At the r2SCAN level, HfTiZn₆ (P4/mmm, #123) shows a d(log moment)/d(log volume) of 2.93 and a bulk modulus −V(∂P/∂V) of 111 GPa.